DFT results

crystal	space group	case	method	mean isomer shift δ with respect to CaSnO3 or SnO2 [mm/s]
Ca2NiSn2	C2/m	119Sn Mössbauer spectrum	r²SCAN	1.92
AuSn2Sr	P21/m	Mössbauer signal from 119Sn nuclei	r²SCAN	2.08